## BiSb3O9 (space group P21/m), N on O's site, site 4f at 0.27 0.54 0.47
DFT-HSE06 results
ε(0/-) − Ev: 0.95 eV
Ec − ε(0/-): 2.73 eV

## Cd4Se3S (space group Pmn2_1), interstitial Se
r2SCAN+rVV10 with HSE06 band edges results
ε(2+/+) − Ev: 0.00 eV
Ec − ε(2+/+): 1.72 eV
ε(+/0) − Ev: 0.47 eV
Ec − ε(+/0): 1.25 eV

## diamond cubic silicon, substitutional Al atom complexed with a substitutional Te atom
DFT-r2SCAN results
ε(+/0) − Ev: 0.72 eV

## ZnBeTe2 (space group Pmn2_1), Te-on-Zn antisite
r2SCAN+rVV10 with HSE06 band edges results
ε(2+/+) − Ev: 0.06 eV
Ec − ε(2+/+): 2.51 eV
ε(+/0) − Ev: 0.42 eV
Ec − ε(+/0): 2.15 eV
ε(0/-) − Ev: 1.32 eV
Ec − ε(0/-): 1.25 eV

## ZnGa2SiAs4 (space group I-42m), Al on Si's site
DFT-HSE06 results
ε(0/-) − Ev: 0.02 eV
Ec − ε(0/-): 1.66 eV

## diamond (carbon), substitutional Mg atom complexed with a substitutional P atom
DFT-HSE06 results
ε(+/0) − Ev: 2.19 eV
Ec − ε(+/0): 3.11 eV
ε(0/-) − Ev: 3.00 eV
Ec − ε(0/-): 2.31 eV

## Y3CuGeS7 (space group P63), Mg on Y's site
r2SCAN with HSE06 band edges results
remark: further charges may be stable
ε(0/-) − Ev: 0.63 eV
Ec − ε(0/-): 2.23 eV

## Dy(H2PO2)3 (space group C2/m), vacant H site, 8j site at (0.24, 0.19, 0.87)
DD-RSH-CAM results
remark: By its imaginary polar vibration the perfect crystal would distort at 0 K, and these numbers are for the undistorted form; 4f levels left out
ε(+/0) − Ev: 4.59 eV
Ec − ε(+/0): 4.69 eV
ε(0/-) − Ev: 5.63 eV
Ec − ε(0/-): 3.64 eV

## Na5Pr4Si4O16F (space group I-4), vacant O site, Wyckoff position 8g (0.2, 0.77, 0.05)
DD-RSH-CAM results
remark: further charges may be stable; 4f levels left out
ε(2+/0) − Ev: 5.26 eV
Ec − ε(2+/0): 3.08 eV

## W7MoSe16 (space group P-6m2), Se-on-W antisite, 3k site at (0.83, 0.17, 0.5)
r2SCAN+rVV10 with HSE06 band edges results
ε(+/0) − Ev: 0.06 eV
Ec − ε(+/0): 1.42 eV
ε(0/-) − Ev: 0.81 eV
Ec − ε(0/-): 0.67 eV
ε(-/2-) − Ev: 1.39 eV
Ec − ε(-/2-): 0.09 eV

## wadsleyite (magnesium orthosilicate), Si-on-Mg antisite, Wyckoff position 8g (0.25, 0.63, 0.25)
r2SCAN with HSE06 band edges results
remark: further charges may be stable
ε(2+/0) − Ev: 4.71 eV
Ec − ε(2+/0): 1.92 eV

## a-In–O (40 at.% In and 60 at.% O), Sb on the In site, site-to-site average
DFT-r2SCAN results
remark: the same calculation in HSE06 failed its lab check; a learned potential made the glass
ε(2+/0) − Ev: 1.83 eV

## Mg4TeSe2S (space group P-4m2), N on the Se site
r2SCAN+rVV10 with HSE06 band edges results
remark: further charges may be stable
ε(0/-) − Ev: 0.86 eV
Ec − ε(0/-): 2.00 eV

## Cu6TaNbSe8 (space group F-43m), vacant Ta site
r2SCAN with HSE06 band edges results
ε(-/2-) − Ev: 1.84 eV
Ec − ε(-/2-): 0.46 eV

## Ge4SeS3 (space group P-1), F on the Se site
r2SCAN+rVV10 with HSE06 band edges results
remark: further charges may be stable
ε(+/-) − Ev: 1.08 eV
Ec − ε(+/-): 0.55 eV

## Zn4SeS3 (space group P-43m), Se vacancy
DD-RSH-CAM results
ε(2+/0) − Ev: 1.78 eV
Ec − ε(2+/0): 1.96 eV
ε(0/-) − Ev: 3.34 eV
Ec − ε(0/-): 0.41 eV
ε(-/2-) − Ev: 3.50 eV
Ec − ε(-/2-): 0.25 eV

## monoclinic zirconium dioxide (space group P2_1/c), Sr on the Zr site complexed with Ta on the Zr site
PBE0 results
remark: the host may rearrange around Sr_Zr–Ta_Zr(+1)
ε(+/-) − Ev: 1.45 eV

## K2SrP4O12 (space group I-4), Cl on the O site, Wyckoff position 8g (0.11, 0.69, 0.04)
DFT-HSE06 results
ε(+/-) − Ev: 4.47 eV
Ec − ε(+/-): 3.17 eV

## arsenic selenide (As2Se3) (space group C2/m), interstitial As
DFT-HSE06 results
ε(3+/2+) − Ev: 1.00 eV
Ec − ε(3+/2+): 0.01 eV
ε(2+/+) − Ev: 1.01 eV
Ec − ε(2+/+): 0.00 eV

## corundum (aluminum oxide), Cl on the O site complexed with Zr on the Al site
DFT-HSE06 results
remark: Cl_O–Zr_Al(-2) has rearranged away from the named sites; the host may rearrange around Cl_O–Zr_Al(-2); some electrons of Cl_O–Zr_Al(-3) may be the host's own
ε(2-/3-) − Ev: 8.08 eV
Ec − ε(2-/3-): 0.02 eV

## huntite-type yttrium aluminum borate, F on the O site, at (0.15, 0, 0.5) on a 9e lattice site
r2SCAN with HSE06 band edges results
remark: further charges may be stable
ε(+/-) − Ev: 5.70 eV
Ec − ε(+/-): 1.67 eV

## Cd4SeS3 (space group Pmn2_1), S-on-Se antisite
DD-RSH-CAM results
remark: further charges may be stable
ε(2+/0) − Ev: 0.08 eV
Ec − ε(2+/0): 2.53 eV

## MgSi2B12 (space group Pnma), P on Si's site, site 4c at 0.42 0.25 0.1
r2SCAN with HSE06 band edges results
ε(+/0) − Ev: 2.55 eV
Ec − ε(+/0): 0.09 eV

## CuGaSeS (space group I2_12_12_1), Pr on the Cu site
DFT-HSE06 results
remark: further charges may be stable; 4f levels left out
ε(2+/0) − Ev: 1.28 eV
Ec − ε(2+/0): 0.46 eV

## magnesium orthogermanate (Mg2GeO4) (space group Imma), vacant O site, 8i site at (0.22, 0.25, 0.0)
DFT-HSE06 results
remark: further charges may be stable
ε(2+/0) − Ev: 3.23 eV
Ec − ε(2+/0): 1.70 eV

## RbGe3As3 (space group Pnma), C on the As site, 4c site (0.04, 0.25, 0.87)
DFT-HSE06 results
ε(0/-) − Ev: 0.06 eV
Ec − ε(0/-): 1.16 eV

## Cd3ZnS4 (space group P-43m), Cd-on-Zn antisite
DD-RSH-CAM results
remark: further charges may be stable
ε(2+/0) − Ev: 0.04 eV
Ec − ε(2+/0): 2.89 eV

## ZnTiF6 (space group R-3), interstitial Ti
r2SCAN with HSE06 band edges results
remark: further charges may be stable
ε(4+/3+) − Ev: 3.08 eV
Ec − ε(4+/3+): 3.47 eV
ε(2+/+) − Ev: 5.29 eV
Ec − ε(2+/+): 1.25 eV

## zirconium molybdate (ZrMo2O8) (space group C2/m), Nb on the Mo site
DFT-HSE06 results
ε(3+/2+) − Ev: 0.65 eV
Ec − ε(3+/2+): 3.78 eV

## delafossite YCuO2 (space group R-3m), vacant Y site
DFT-HSE06 results
ε(2-/3-) − Ev: 0.90 eV
Ec − ε(2-/3-): 3.01 eV

## amorphous Sc2O3, Mg on Sc's site, mean over sites
DFT-r2SCAN results
remark: the same calculation in HSE06 failed its lab check; a learned potential made the glass
ε(0/-) − Ev: 0.24 eV

## fergusonite yttrium tantalate (space group C2/c), Y-on-Ta antisite
r2SCAN with HSE06 band edges results
remark: further charges may be stable
ε(-/2-) − Ev: 1.60 eV
Ec − ε(-/2-): 4.12 eV